Simulation summary

## SmSF in P4/nmm
r2SCAN+rVV10 results
unit-cell volume (6 atoms): 102.7 Å³

## SiSn in Cm
DFT-r2SCAN results
unit-cell volume: 705.2 Å³
number of formula units Z: 12

## V$_{2}$Mn$_{3}$Al in Cmmm
DFT-r2SCAN results
unit-cell volume (12 atoms): 164.2 Å³
volume per atom: 13.68 Å³

## Ti$_{4}$ZrC$_{4}$ in I4/m
MACE-MPA-0 (machine-learned potential) results
unit-cell volume: 213.7 Å³
number of formula units Z: 2

## In$_{4}$P$_{3}$As in Amm2
MACE-MPA-0 (machine-learned potential) results
unit-cell volume: 437.8 Å³
number of formula units Z: 2

## InAl$_{2}$BN$_{4}$ in P$\bar{4}$2m
PET-OMAD-S (machine-learned potential) results
unit-cell volume (Z = 1): 81.90 Å³

## Zr$_{2}$Te$_{3}$ in C2/m
r2SCAN+rVV10 results
unit-cell volume (Z = 4): 562.6 Å³

## Pb$_{3}$HgSe$_{4}$ in P4/mmm
GFN1-xTB (tight binding) results
unit-cell volume: 203.6 Å³
number of formula units Z: 1

## Sn$_{2}$CdZnSe$_{4}$ in I$\bar{4}$2m
vdW-DF2 results
unit-cell volume (16 atoms): 559.7 Å³

## platinum monoboride (PtB) in P$\bar{3}$m1
DFT-r2SCAN results
unit-cell volume (Z = 2): 46.44 Å³
volume per atom: 11.61 Å³

## CGe$_{2}$Si$_{5}$ in I$\bar{4}$2m
DFT-HSE06 results
unit-cell volume (Z = 2): 281.8 Å³

## Cs2TlInF6 in Fm-3m
r2SCAN+rVV10 results
unit-cell volume (40 atoms): 824.8 Å³

## InGa$_{3}$S$_{6}$ in R3
PET-OMat-S (machine-learned potential) results
unit-cell volume (hexagonal axes): 593.5 Å³
number of formula units Z: 3

## tin monoxide (SnO) in Pmn2$_{1}$
r2SCAN+rVV10 results
unit-cell volume: 75.56 Å³
number of atoms in the cell: 4

## Zr$_{3}$Mn$_{2}$Pd in P4/mmm
SevenNet-0 (machine-learned potential) results
unit-cell volume: 102.4 Å³
number of atoms in the cell: 6

## Sn$_{3}$Ge in P$\bar{4}$m2
GFN1-xTB (tight binding) results
unit-cell volume (4 atoms): 124.2 Å³

## PdCrTe$_{4}$ in P2/m
vdW-DF-cx results
unit-cell volume (6 atoms): 150.9 Å³
volume per atom: 25.15 Å³

## Ti$_{2}$NbMo$_{3}$ in R$\bar{3}$m
DFT-HSE06 results
unit-cell volume (hexagonal axes): 305.4 Å³
number of atoms in the cell: 18

## W6Ge in P4/nmm
DFT-r2SCAN results
unit-cell volume (Z = 10): 1098 Å³

## Fe$_{2}$Ni$_{3}$ in C2/m
MACE-MPA-0 (machine-learned potential) results
unit-cell volume: 113.9 Å³
number of formula units Z: 2
volume per atom: 11.39 Å³

## rock-salt InSe in Fm-3m
DFT-r2SCAN results
unit-cell volume: 201.4 Å³
number of formula units Z: 4
volume per atom: 25.17 Å³

## TiTaMo$_{2}$ in F$\bar{4}$3m
DFT-r2SCAN results
unit-cell volume: 260.2 Å³
number of formula units Z: 4
volume per atom: 16.26 Å³

## CaCo2O4 in Pm
r2SCAN+rVV10 results
unit-cell volume (Z = 1): 74.13 Å³

## TiCl4 in P2/c
SevenNet-0+D3(BJ) (machine-learned potential) results
unit-cell volume (Z = 2): 242.8 Å³